Simulation summary

crystal  space group  system  method  result  experimental value
trigonal W₃MoTe₂Se₄S₂  P3m1, No. 156  -  r2SCAN+rVV10  computed E_g (direct) 0.17 eV; computed E_g^SOC 0.00 eV  -
Ba2CdGe2O7  P-421m  -  HSE06  computed E_g (direct) 4.76 eV; computed E_g^SOC 4.61 eV  -
ZrH2I2Br2  C2/m  -  HSE06  computed E_g (direct) 1.96 eV; computed E_g^SOC 1.73 eV; computed minimum direct band gap with spin-orbit coupling 1.83 eV  -
orthorhombic Cs₂CuNbSe₄  Fddd, No. 70  using the r2SCAN-rVV10 relaxed structure  G0W0 from r2SCAN, plus r2SCAN's shift by spin-orbit coupling  computed E_g (direct) 3.10 eV  -
monoclinic AgAu₂ScGa₂O₆  C2/m, No. 12  -  HSE06  computed E_g (direct) 1.98 eV  -
RbCaBr2F  P4/mmm  -  HSE06  computed E_g (direct) 5.85 eV; computed E_g^SOC 5.82 eV  -
cubic ZrOSe  P2₁3, No. 198  -  HSE06  computed E_g (direct) 3.62 eV; computed E_g^SOC 2.80 eV  -
trigonal MnTiCl₆  P-31m, No. 162  -  HSE06  computed E_g (direct) 2.58 eV  -
orthorhombic BeSeO₃  Pbca, No. 61  -  HSE06  computed E_g (direct) 6.31 eV; computed E_g^SOC 6.17 eV  -
perovskite RbPdF₃  -  -  HSE06  computed E_g (direct) 4.03 eV  -
KCaAsS4  P21/m  -  HSE06  computed E_g (direct) 3.14 eV; computed E_g^SOC 3.00 eV  -
orthorhombic Rb₂Al₂Si₃O₁₀  Fdd2, No. 43  -  HSE06  computed E_g (direct) 6.52 eV; computed E_g^SOC 6.52 eV  -
Co(O2)F4  P-1  -  HSE06  computed E_g (direct) 0.16 eV  -
hexagonal AgBiTeSe  P6₃mc, No. 186  -  HSE06  computed E_g (direct) 1.29 eV; computed E_g^SOC 0.44 eV; computed minimum direct band gap with spin-orbit coupling 0.44 eV  -
orthorhombic Li₇AuN₂  Cmmm, No. 65  -  HSE06  computed E_g (direct) 0.32 eV; computed E_g^SOC 0.23 eV; computed minimum direct band gap with spin-orbit coupling 0.23 eV  -
defect chalcopyrite ZnGa₂S₄  -  using the r²SCAN-relaxed structure  G0W0 from PBE  computed E_g (direct) 3.70 eV  -
C10H8F2O2  P-1  -  HSE06  computed E_g (direct) 6.14 eV; computed E_g^SOC 6.12 eV  -
monoclinic BeAl₂SiN₄  Pc, No. 7  -  HSE06  computed E_g (direct) 6.53 eV  -
rhombohedral Rb₂HfW₃O₁₂  R-3m, No. 166  -  HSE06  computed E_g (direct) 4.01 eV  -
orthorhombic In₄Te₃  Pnnm, No. 58  -  rev-vdW-DF2  computed E_g (direct) 0.09 eV  band gap = 0.48 eV (In4Se3 type, orthorhombic, direct)
monoclinic LiVO₂F₂  P2₁/c, No. 14  -  HSE06  computed E_g (direct) 3.82 eV; computed E_g^SOC 3.73 eV  -
trigonal Ge₂PoO₆  P-31m, No. 162  -  HSE06  computed E_g (direct) 4.16 eV; computed E_g^SOC 2.53 eV; computed minimum direct band gap with spin-orbit coupling 2.66 eV  -
Cd2Sn2SbP3  C2  -  HSE06  computed E_g (direct) 0.80 eV  -
tetragonal ClF₅  I4, No. 79  -  HSE06  computed E_g (direct) 5.53 eV  -